[r²SCAN] pyrochlore Tm2Ru2O7: Weiss constant θ without 4f-electron moments = -410 K